{"compound": "BiOI on PtSe2", "method": "r²SCAN+rVV10 with HSE06 band edges", "electron barrier from the lower sheet into the upper [eV]": -0.707}
{"compound": "LaOBr/BiOBr vdW heterojunction", "method": "r²SCAN+rVV10 with HSE06 band edges", "electron barrier from the lower sheet into the upper [eV]": 2.48}
{"compound": "ZrSe3 on PtTe2", "method": "r²SCAN+rVV10 with HSE06 band edges", "remark": "unreliable, as it has next to no gap", "electron barrier from the lower sheet into the upper [eV]": -0.505}
{"compound": "CdI2/PtTeSe vdW heterojunction", "method": "r²SCAN+rVV10 with HSE06 band edges", "electron barrier from the lower sheet into the upper [eV]": 0.920}
{"compound": "ZrS3/GaGeTe vdW heterojunction", "method": "r²SCAN+rVV10 with HSE06 band edges", "electron barrier from the lower sheet into the upper [eV]": -0.767}
{"compound": "MoTe2/GeSe vdW heterojunction", "method": "r²SCAN+rVV10 with HSE06 band edges", "electron barrier from the lower sheet into the upper [eV]": -0.571}
{"compound": "SnS2/SiH vdW heterojunction", "method": "r²SCAN+rVV10 with HSE06 band edges", "remark": "unreliable, as it has next to no gap", "electron barrier from the lower sheet into the upper [eV]": -2.28}